Simulation summary

[r²SCAN] Zn3Nd [Pnma]: superconducting gap parameter Δ without local 4f moments = 0.38 meV, superconducting gap spread without 4f moments = 17 %, London magnetic penetration depth with 4f moments neglected = 77 nm, coherence length in the absence of 4f local moments = 130 nm, electronic heat capacity coefficient renormalised by electron-phonon coupling = 8.7 mJ/(K² mol of formula units), total DOS at the Fermi level (both spins) = 0.55 per eV per atom
[r²SCAN] PbNi2Ho2 [Cmmm]: superconducting gap parameter Δ without local 4f moments = 0.029 meV, London magnetic penetration depth with 4f moments neglected = 50 nm, coherence length in the absence of 4f local moments = 2900 nm, electronic heat capacity coefficient renormalised by electron-phonon coupling = 9.4 mJ/(K² mol of formula units), total DOS at the Fermi level (both spins) = 0.57 per eV per atom, plasma frequency = 4.7 eV